DFT results

Task: estimate the HSE06 result for Na4OIBr in I4mm.
Answer: computed band gap Eg 3.56 eV

Q: What does GW (G0W0 from r2SCAN) give for CaBi4O9 in P2/c?
A: The computed band gap Eg is 2.37 eV.